First-principles data

- Ba6ZrO8 (Fm-3m), electrons: HSE06 + spin-orbit coupling thermopower at 300 K for a doping level of 1e+18 cm⁻³ -452 μV K⁻¹, thermopower at 300 K for a doping level of 1e+19 cm⁻³ -262 μV K⁻¹, thermopower at 300 K for a doping level of 1e+20 cm⁻³ -125 μV K⁻¹, thermopower at 300 K for a doping level of 1e+21 cm⁻³ -56 μV K⁻¹
- beta-trisilicon tetranitride, native N interstitial (Nᵢ): HSE06 transition level (1-/3-) above Ev 3.68 eV, transition level (1-/3-) below Ec 2.09 eV
- AgZn₂InTe₄ (I4̄2m, No. 121), p-type conduction: r2SCAN + spin-orbit coupling (remark: The undoped crystal's own electrons and holes change the coefficient by 10 μV/K or more up to 10¹⁸ per cm³ at 900 K, and the second set's often at heavier doping and lower temperature too. Those values hang on the gap, and on giving electrons and holes the same relaxation time. r2SCAN usually makes a gap too narrow. HSE06 gives these bands a gap of 1.28 eV) (S²σ/τ)_max at T = 300 K 5.6 ×10¹⁰ W/(m K² s), (S²σ/τ)_max at T = 600 K 17 ×10¹⁰ W/(m K² s), (S²σ/τ)_max at T = 900 K 32 ×10¹⁰ W/(m K² s)
- CaIr₄Ge₆ (I4̄2m, No. 121): r2SCAN V/N 17.8 Å³ per atom
- MoRu₅ (Cm, No. 8): r2SCAN shear elastic modulus 185 GPa, elastic modulus (E) 466 GPa, Poisson coefficient 0.26, density ρ 12 g/cm3, bulk modulus 325 GPa, elastic anisotropy index Aᵁ 0.03
- CaLaAgF₆ (P3, No. 143): r2SCAN shifted to the HSE06 gap energy at which direct absorption first reaches 1 per micrometre 6.74 eV, calculated absorption onset relative to the band gap 1.24 eV, energy at which direct absorption first reaches 10 per micrometre 7.06 eV, α_dir(589 nm) 0.00 per μm, theoretical maximum power conversion efficiency of a 0.5 μm thick solar cell from direct absorption 0.0 %
- Sc₆Sb₃AsSe₂ (C2/m, No. 12): r2SCAN N(EF) including spin-orbit coupling 0.36 per eV per atom
- Rb2Cu2ZrSe4 (C2/m): r2SCAN+rVV10 reflectance (λ = 450 nm) 24 %, reflectance (λ = 550 nm) 28 %, reflectance (λ = 633 nm) 34 %, reflectance (λ = 650 nm) 35 %
- CsBiGeTe3 (P21/m): r2SCAN+rVV10 mean Bader basin volume V_Bader of Cs 39.2 Å^3, mean Bader basin volume V_Bader of Bi 25.6 Å^3, mean Bader basin volume V_Bader of Ge 22.2 Å^3, mean Bader basin volume V_Bader of Te 45.8 Å^3
- o-hafnium(IV) oxide (Pca2₁, No. 29), substitutional Pd impurity at the Hf site (PdHf): HSE06 double acceptor level (1-/2-) above Ev 2.77 eV, double acceptor level (1-/2-) below Ec 3.31 eV, triple acceptor level (2-/3-) above Ev 3.82 eV, triple acceptor level (2-/3-) below Ec 2.26 eV, transition level (3-/4-) above Ev 4.45 eV, transition level (3-/4-) below Ec 1.63 eV
- ZnGa2Te2S2 (P1): r2SCAN+rVV10 elastic stiffness C44 40.7 GPa, elastic stiffness C55 38.1 GPa, elastic stiffness C66 34.9 GPa, elastic stiffness C14 0.7 GPa, elastic stiffness C15 -1.5 GPa, elastic stiffness C16 -0.5 GPa
- corundum-type gallium sesquioxide (101̄1), terminated by O over Ga: r2SCAN occupied surface-state level above the bulk VBM 0.84 eV, lowest empty surface level below the bottom of the conduction band 0.10 eV, tensile surface stress τ averaged over in-plane directions 0.9 N/m
- BaSc2As2O (P4/mmm): r2SCAN interband imaginary permittivity ε″ at 3 eV 10, interband imaginary permittivity ε″ at 5 eV 7.7
- Zr₂Fe₃Cu (P6₃/mmc, No. 194): r2SCAN intraband plasma frequency 2.20 eV, Fermi velocity vF (rms) 2.01 ×10⁵ m/s, resistivity–mean free path product (ρλ) 22.7 ×10⁻¹⁶ Ω m², minimum plasma frequency 2.16 eV, ħω_p (max) 2.23 eV, resistivity × MFP along the best axis 19.1 ×10⁻¹⁶ Ω m²
- Y2Ir3AlSi4 (P-4m2): r2SCAN PDOS(EF) of yttrium 4d orbitals per eV per atom of Y 0.58, PDOS(EF) of iridium 5d orbitals per eV per atom of Ir 0.45, PDOS(EF) of aluminum 3p orbitals per eV per atom of Al 0.23, PDOS(EF) of silicon 3p orbitals per eV per atom of Si 0.29
- TiMnRhPt (F4̄3m, No. 216): r2SCAN unscreened plasma energy of the conduction electrons 4.48 eV, lowest-energy plasmon 12.11 eV, fraction of incident sunlight absorbed by an opaque specimen 44 %, visible light transmittance of a 10 nm film 19 %, interband ε2 averaged over 800–2500 nm 28
- Cu₂SnBr₆ (R3̄, No. 148): PET-MAD-S 1.6+D3(BJ) (machine-learned potential) polycrystalline shear modulus in the Voigt-Reuss-Hill approximation 9.24 GPa, isotropic Young's modulus in the Voigt–Reuss–Hill (VRH) scheme 23.42 GPa, elastic stiffness c11 45.57 GPa, elastic stiffness c12 18.85 GPa, elastic stiffness c13 3.88 GPa, elastic stiffness c33 22.28 GPa
- NbTaV (Imma), +4.5% shear strain between [100] and [001]: r2SCAN minimum optical phonon frequency ω_min at the Γ point (imaginary modes negative) 93.78 cm-1
- Sr6CdHf(BO3)6 (R-3): r2SCAN B/G ratio 1.86, longitudinal elastic wave velocity (vl) 5.29 km/s, transverse elastic wave velocity vt 2.96 km/s, Debye sound velocity vD 3.30 km/s, θ_Debye 422 K, minimal lattice thermal conductivity (k_min) 1.2 W m-1 K-1
- Sc₃Ni₂In₃ (P6̄2m, No. 189): r2SCAN with the coupling to phonons r2SCAN electronic specific heat coefficient γ, including any spin-orbit correction 14.52 mJ/(mol K²)
- SrLaMnSbO6 (Pc): r2SCAN+U and HSE06 (remark: signs depend on the cell's orientation) piezoelectric strain coefficient d31 0.9 pC/N, piezoelectric strain coefficient d32 -1.1 pC/N, piezoelectric strain coefficient d33 -0.4 pC/N, piezoelectric strain coefficient d35 -0.9 pC/N
- Ca₂Cd₃Se₄Te (Cm, No. 8), ε_[100] = +1.5%, uniaxial: PBEsol elastic strain energy 1.268 meV atom⁻¹, longitudinal stress in uniaxial tension (+) or compression (−) 1.087 GPa
- Ag₃BiS₄ (I4̄2m, No. 121): PBEsol minimum optical phonon frequency ω_min at the Γ point (imaginary modes negative) 42.25 cm-1
- ZnScGaO₄ (R3m, No. 160): r2SCAN frequency of the strongest IR mode 315 cm-1, band strength A of the most intense IR absorption 2260 km/mol, total IR intensity 5304 km/mol, highest infrared-active longitudinal optical mode frequency 696 cm-1